Computed values

YCuMgSe3 (#11); r2SCAN + SOC (remark: The undoped crystal's own electrons and holes change the coefficient by 10 μV/K or more up to 10¹⁸ per cm³ at 900 K, and the second set's often at heavier doping and lower temperature too. Those values hang on the gap, and on giving electrons and holes the same relaxation time. r2SCAN usually makes a gap too narrow); Seebeck coefficient at zero doping and 600 K with 1/τ(E) ∝ DOS(E) -758 μV K⁻¹; Seebeck coefficient at zero doping and 900 K with 1/τ(E) ∝ DOS(E) -516 μV K⁻¹
crystalline Hf3TiN4 on top of ZrO2, with 2 interfacial O atoms per nm²; r2SCAN with HSE06 band edges (remark: a learned potential made the glass; doubtful); E_F − E_v at the interface 4.103 eV
NaAgCrCl6 (#5); r2SCAN+U; electron effective mass along the b axis 5.6 m_0
Heusler ScNi2Sn (#225); DFT (r2SCAN); CIELAB lightness 72; a* 13; CIELAB b* (+ yellow, − blue) 7; CIELAB chroma 15